crystal	space group	theory	result
SiGe3O8	Immm	rigid-ion Morse (force field)	cell volume V 219.5 Å³; number of formula units Z 2
Fe2ZnAl5	Pnnm	r2SCAN meta-GGA	volume of the unit cell (16 atoms) 248.0 Å³
Pb2BiNbO6	Pmm2	DFT (PBEsol)	cell volume V (Z = 1) 167.2 Å³; volume per atom 16.72 Å³
TaAg	Cmme	DFT (PBEsol)	cell volume V 136.7 Å³; number of formula units Z 4